crystal	symmetry	theory	calculated smallest valence-to-conduction band separation at the same k-point [eV]	calculated band gap with SOC [eV]
CaCO3-IIIb	P-1	DFT-HSE06	7.16	7.10